Calculated properties

crystal  symmetry  functional  real part ε1 of the complex permittivity for 633 nm light  imaginary part of the dielectric function at 633 nm
Mo₂CrB₂ (molybdenum chromium boride)  Immm  r2SCAN  1.4  23
Ca₂Cu₃AgGa₄ intermetallic  P4̄m2  r2SCAN  -18  14
La₂Pd₇Al₁₂ intermetallic  P6̄  r2SCAN  -0.21  20
La₂RhAu intermetallic  Amm2  r2SCAN  -3.0  18
TiWN₂ (titanium tungsten nitride)  P4/mmm  r2SCAN  -25  7.4
TaMo₂Si₆ (tantalum molybdenum silicide)  C222  r2SCAN  22  22
LaMg₂In intermetallic  P4/mmm  r2SCAN  -10  23
Ti₄Rh₅Zn intermetallic  P4/mmm  r2SCAN  8.3  15
ScMgSn₂ intermetallic  I4/mmm  r2SCAN  -3.5  32
Y₃Ni₇Cu₂ intermetallic  R3̄m  r2SCAN  -7.7  20
CoInSn2Te  P4/mmm  r²SCAN+rVV10  26  33
TiSnBi intermetallic  Fddd  r2SCAN  1.5  27